DFT results

Task: estimate the r2SCAN+rVV10 result for La2AsP (#166).
Answer: shear modulus G 46.5 GPa, Young's modulus 115 GPa, Poisson's ratio 0.24, volumetric mass density 5.58 g/cc, B 74.8 GPa and universal anisotropy factor AU 0.70